Calculated properties

Compound	Space group	System	Method	Remark	Result
Al3BC3	P63cm	Si on B's site, site 4b at 1/3 2/3 0.26	r2SCAN with HSE06 band edges	further charges may be stable	zero-phonon line for electron capture in charge state +1 1.40 eV; relaxation energy for electron capture in charge state +1 1.08 eV; mean phonon energy ħω for electron capture at q = +1 45 meV; lower bound on the Huang–Rhys factor S for electron capture in charge state +1 23.7; classical nonradiative multiphonon (NMP) barrier for electron capture in charge state +1 0.02 eV
monoclinic NbSeCl3	P2/c, no. 13	H(i) center	r2SCAN+rVV10 with HSE06 band edges	-	zero-phonon line for electron capture in charge state +1 0.97 eV; relaxation energy for electron capture in charge state +1 0.23 eV; mean phonon energy ħω for electron capture at q = +1 32 meV; lower bound on the Huang–Rhys factor S for electron capture in charge state +1 7.3; classical nonradiative multiphonon (NMP) barrier for electron capture in charge state +1 0.58 eV; Eem (radiative e⁻ capture, initial charge +1) 0.74 eV